Calculated properties

MgMnCoPt in F-43m by rMS-RPBEl → volume per atom 14.1 Å³/atom
VSe3 in P21/m, at 300 K by r²SCAN+rVV10 → 50% thermal conductivity accumulation frequency at 100 nm grain size 50 1/cm, 90% thermal conductivity accumulation frequency at 100 nm grain size 113 1/cm
ordered SnSe1.5S0.5 in P-1 by HSE06+SOC → intrinsic conductivity per unit relaxation time (σ/τ) at T = 600 K 0.00044 ×10¹⁸ per Ω m s, intrinsic conductivity per unit relaxation time (σ/τ) at T = 900 K 0.027 ×10¹⁸ per Ω m s
Sn3Ge8Pb in P3m1, -2.25% biaxial strain in the (11-20) plane by optPBE-vdW → minimum optical phonon frequency ω_min at the Γ point (imaginary modes negative) 21.55 1/cm
Dy3AgGeS7 in P63, substitutional Mg impurity at the Dy site, in the growth that favours it most by r²SCAN with HSE06 band edges (remark: further charges may be stable) → formation energy with the Fermi level at midgap 0.72 eV
CaZrV2O8 in I-4m2, substitutional F impurity at the O site, site 8i at 0.32 0 0.06 by r²SCAN with HSE06 band edges (remark: further charges may be stable) → zero-phonon energy for hole capture at a centre of charge 0 3.02 eV, structural relaxation energy after a defect of charge 0 captures a hole 0.99 eV, average phonon energy for hole capture in charge state 0 74 meV, lower bound on the electron–phonon coupling strength (Huang–Rhys S) for hole capture at defect charge 0 13.2, classical hole capture barrier (q = 0) 1.05 eV, free-to-bound emission peak (radiative hole capture, initial q = 0) 2.04 eV
CaCr2(P2O7)2 in P1 by r²SCAN+U → hole mass 3° off the a-axis 2.5 m₀, hole effective mass mh* at 7° from [001] 28 m₀
cubic cadmium telluride, substitutional I impurity at the Te site by DFT-HSE06 (remark: further charges may be stable) → charge-state transition level (+1/0) referenced to the VBM 1.56 eV, charge-state transition level (+1/0) under the CBM 0.01 eV; vs measured: CdTe (F-43m): defect level below the conduction band 14 meV (for I, donor, Te site, photoluminescence)
beta-lanthanum disulfide, substitutional Cl impurity at the S site, site 8d at 0.13 0.57 0.24, in the growth that favours it most by r²SCAN with HSE06 band edges → formation energy with the Fermi level at midgap 0.51 eV
Sc7Pd2Te2 in Imm2 by DFT-HSE06 → density of states within about 0.4 eV of the Fermi energy 0.627 states/eV per atom
Au3Cu in Pm-3m, Rh substituting for Au, 1 in 24 by MACE-MPA-0 (machine-learned potential) → substitution energy 0.33 eV
calcite-type chromium borate by GW (G₀W₀@r²SCAN) → calculated bandgap energy 3.93 eV